Simulation summary

[DFT-r2SCAN] LaNi2In [Pmma]: superconducting energy gap = 0.023 meV, London penetration length = 64 nm, SC coherence length (ξ) = 2900 nm, electronic heat capacity coefficient renormalised by electron-phonon coupling = 6.6 mJ/(K² mol of formula units), total density of states at EF (spin up + spin down) = 0.50 per eV per atom, plasma frequency = 3.6 eV
[DFT-r2SCAN] Li5Sc4TiIr4InSn5 [I-4, no. 82]: formation energy per atom = -0.71 eV per atom